Simulation summary

compound, space group, system, method, result
Zn3SbI3, Amm2, -, HSE06, calculated band gap 1.86 eV
HfNbAlC, P-3m1, "(11-20) surface, 8.0 Å film", PBEsol, work function 3.44 eV
LaIn2I5, Amm2, -, r²SCAN+rVV10, volume 39.5 Å³ per atom
La2Ni2In, P4/mbm, (201)-oriented surface, RPBE, barrier to splitting gaseous N2 in RPBE 0.85 eV; barrier to splitting adsorbed N2 in RPBE 1.06 eV; transition-state energy for splitting N2 in RPBE 0.85 eV; adsorption energy of whole N2 in RPBE -0.21 eV; energy of N2's fragments side by side in RPBE -0.70 eV